AgZnVO4 (I-4), antisite Zn on the vanadium sublattice (Zn_V) | r2SCAN with HSE06 band edges (remark: further charges may be stable) | emission bandwidth at 300 K for electron capture by a center of charge 0: 0.41 eV
SrZr(PO4)2 (P-1), Zr on Sr's site | r2SCAN with HSE06 band edges (remark: further charges may be stable) | PL FWHM (300 K, hole capture, initial charge +1): 0.76 eV
Ag2InGaO4 (P-3m1), antisite Ag on the In sublattice (Ag_In) | r2SCAN with HSE06 band edges | emission bandwidth at 300 K for electron capture by a center of charge +1: 0.35 eV
Sr2Ca(BO3)2 (R-3m), N on O's site | r2SCAN with HSE06 band edges (remark: The perfect crystal gains by a distortion that a defect or a carrier set off in another calculation, so it is probably unstable at 0 K, and these numbers are for the undistorted form) | emission bandwidth at 300 K for electron capture by a center of charge 0: 0.74 eV
CaBi2O4 (C2/c), vacant O site (Va_O), 8f site at (0.1, 0.06, 0.28) | r2SCAN with HSE06 band edges (remark: further charges may be stable) | PL FWHM (300 K, hole capture, initial charge +1): 0.70 eV
monoclinic Ga2O3, Na incorporated on the Ga sublattice (Na_Ga), Wyck. 4i, x/a = 0.34, y/b = 0, z/c = 0.19 | r2SCAN with HSE06 band edges (remark: further charges may be stable) | emission bandwidth at 300 K for electron capture by a center of charge -1: 0.65 eV
beta-GaS, Cl incorporated on the S sublattice (Cl_S) | r2SCAN+rVV10 with HSE06 band edges | PL FWHM (300 K, hole capture, initial charge 0): 0.43 eV
Hf3O3N2 (Cm), S incorporated on the N sublattice (S_N), site at 0.82 0 0.06, multiplicity 2, Wyckoff letter a | r2SCAN with HSE06 band edges | PL FWHM (300 K, hole capture, initial charge 0): 0.60 eV